First-principles data

α-Br3CsPb by hybrid DFT (HSE06) -> unit cell volume (Z = 1) 211.8 Å³, volume per atom 42.36 Å³
BeCsGdTe3 in Cmcm, orthorhombic by DFT (r2SCAN) -> cell volume (Z = 4) 871.9 Å³
H2O6P2Zr in P-3, trigonal by r²SCAN+rVV10 -> unit-cell volume (Z = 1) 135.3 Å³
C10H4F3NO2S in P21/c, monoclinic by rVV10 -> cell volume V 914.0 Å³, number of atoms in the cell 84
MnCo2Ge in Fm-3m by DFT (PBE) -> unit cell volume 188.3 Å³, number of atoms in the cell 16
Ni3P in I-4 by DFT (r2SCAN) -> conventional cell volume 340.2 Å³, number of atoms in the cell 32, volume per atom 10.63 Å³
Mg4PI5 in P-62m by optB88-vdW -> unit cell volume 357.3 Å³, number of formula units Z 1
Co3CuIn2Ti2 in Pn-3m, cubic by DFT (r2SCAN) -> unit-cell volume 229.4 Å³, number of atoms in the cell 16
CMgMoNi2 in P4/mmm, tetragonal by DFT (r2SCAN) -> cell volume 61.10 Å³, number of formula units Z 1, volume per atom 12.22 Å³
Sn3Bi2 in Pn-3m by DFT (PBEsol) -> unit cell volume (10 atoms) 374.0 Å³
AlB3GaN5 in R3m, rhombohedral by hybrid DFT (HSE06) -> unit cell volume (hexagonal axes) 233.4 Å³, number of atoms in the cell 30, volume per atom 7.781 Å³
MnCl2 in P-31m by DFT (r2SCAN) -> cell volume V 195.2 Å³, number of formula units Z 3, volume per atom 21.69 Å³
BaFMgP in P4/nmm, tetragonal by vdW-DF-C09 -> conventional cell volume (Z = 2) 174.2 Å³
B3In2 in P-3m1, trigonal by DFT (r2SCAN) -> cell volume V 1235 Å³, number of atoms in the cell 80, volume per atom 15.44 Å³
AsSc3Se2 in C2/m, monoclinic by DFT (PBEsol) -> cell volume 474.0 Å³, number of atoms in the cell 24
Ag3SiTe4 in Pmn21 by DFT (r2SCAN) -> conventional cell volume (16 atoms) 486.8 Å³